With r²SCAN+rVV10 with HSE06 band edges, we obtain for cubic Rb2TeCl6(100) covered by cubic BaSe(100) a valence offset (film less substrate) of 1.50 eV and a conduction offset (film less substrate) of 1.10 eV. With r²SCAN+rVV10 with HSE06 band edges, we obtain for chalcopyrite CuInTe2(110) covered by chalcopyrite ZnSnSb2(110) (remark: not checked against measurements) a valence offset (film less substrate) of 0.44 eV and a conduction offset (film less substrate) of -0.03 eV. With r²SCAN+rVV10 with HSE06 band edges, we obtain for P-3m1 HfS2(0001) on Pnnm RuSb2(010), fit 2 a valence offset (film less substrate) of -1.12 eV and a conduction offset (film less substrate) of 0.200 eV. Calculations on hexagonal WSe2(0001) covered by GaSe(0001) [P6_3/mmc] with r²SCAN+rVV10 with HSE06 band edges yield a valence offset (film less substrate) of -0.356 eV and a conduction offset (film less substrate) of 0.0225 eV. With r²SCAN+rVV10 with HSE06 band edges, we obtain for tetragonal CdZnTe2(112) [zincblende (110)] covered by tetragonal CdSnAs2(110), fit 2 (remark: not checked against measurements) a valence offset (film less substrate) of 0.16 eV and a conduction offset (film less substrate) of -1.18 eV. Calculations on orthorhombic LaYO3(100) covered by tetragonal CuInSe2(110) with r²SCAN+rVV10 with HSE06 band edges yield a valence offset (film less substrate) of 2.13 eV and a conduction offset (film less substrate) of -3.49 eV. Calculations on tetragonal Pb2ZrTiO6(110) [perovskite (100)] covered by cubic LiCl(100) with r²SCAN+rVV10 with HSE06 band edges yield a valence offset (film less substrate) of -1.69 eV. With r²SCAN+rVV10 with HSE06 band edges, we obtain for cubic KCl(100) covered by cubic NaF(100) a valence offset (film less substrate) of -1.87 eV and a conduction offset (film less substrate) of 0.368 eV. Calculations on rhombohedral Al2O3(0001) covered by trigonal CaMg2N2(0001) with r²SCAN+rVV10 with HSE06 band edges yield a valence offset (film less substrate) of 4.41 eV and a conduction offset (film less substrate) of -0.478 eV. Calculations on tetragonal BaCu2O2(100) covered by monoclinic ScAl3N4(010) [wurtzite (11-20)] with r²SCAN+rVV10 with HSE06 band edges yield a valence offset (film less substrate) of -0.28 eV and a conduction offset (film less substrate) of 2.18 eV. Calculations on tetragonal ZnSiAs2(101) covered by tetragonal ZnGeP2(101), fit 2 with r²SCAN+rVV10 (remark: not checked against measurements) yield a valence offset (film less substrate) of -0.22 eV and a conduction offset (film less substrate) of -0.15 eV. With r²SCAN+rVV10 with HSE06 band edges, we obtain for orthorhombic SrBi2Ta2O9(100) covered by tetragonal BaMoO4(001) a valence offset (film less substrate) of -0.58 eV and a conduction offset (film less substrate) of 1.21 eV.